Calculated properties

Task: estimate the r2SCAN result for KSbO$_{2}$ (C2/c).
Answer: electron density-of-states effective mass 0.66 m_e, effective density of states for electrons at T = 300 K 1.4e+19 cm⁻³, splitting between the lowest and second-lowest conduction bands 1.63 eV, hole mass 2.1 m_e, hole DOS mass m$_{dh}$ 4.6 m_e and 300 K effective density of valence-band states N$_{V}$ 2.5e+20 cm⁻³

Q: What does r2SCAN+rVV10 give for In$_{2}$(SO$_{4}$)$_{3}$·5H$_{2}$O (P$\bar{1}$)?
A: The E$_{f}$ is -1.4 eV/atom.

Task: estimate the r2SCAN result for cubic perovskite GdAlO$_{3}$.
Answer: conduction-band effective mass 47.00 m_e

Q: What does r2SCAN give for Cu2InBS4 (I-4)?
A: The √⟨u_c²⟩ of Cu at 298 K is 0.116 Å, the rms vibrational amplitude of copper in a direction perpendicular to c at 298 K is 0.120 Å, the √⟨u_c²⟩ of In at 298 K is 0.091 Å, the rms vibrational amplitude of indium in a direction perpendicular to c at 298 K is 0.096 Å, the √⟨u_c²⟩ of B at 298 K is 0.086 Å and the rms vibrational amplitude of boron in a direction perpendicular to c at 298 K is 0.087 Å.

Task: estimate the r2SCAN result for BeZnCd$_{2}$SeTe$_{3}$ (Amm2).
Answer: hole effective mass (harmonic mean over directions) 0.255 m_e, highest phonon frequency at q = 0 for the cell used in the calculation 433.8 cm-1 and mixing energy relative to Be$_{2}$Cd$_{2}$SeTe$_{3}$ and Zn$_{2}$Cd$_{2}$SeTe$_{3}$ in the Amm2 structure -8.549 meV per atom

Task: estimate the r2SCAN+SOC result for NaSr$_{3}$BiO$_{6}$ (R$\bar{3}$c).
Answer: spin splitting ΔE$_{VB}$ 0.00 meV, spin-splitting parameter α of the valence band 0.00 eV Å, conduction band spin-splitting energy 0.00 meV and linear spin-splitting coefficient of the conduction band 0.00 eV Å

Task: estimate the optB86b-vdW result for stibnite Sb2S3 (Pnma).
Answer: speed of sound for longitudinal waves 3.41 km/s, transverse sound velocity 1.93 km/s and Debye temperature (Θ$_{D}$) 213 K
Experimentally, it has a Debye temperature of 310 K (orthorhombic).

Task: estimate the r2SCAN result for SrMg11Ni (C2/m).
Answer: modulus of the nickel nuclear quadrupole coupling e²Qq/h 3.77 MHz and highest Ni NQR frequency 1.91 MHz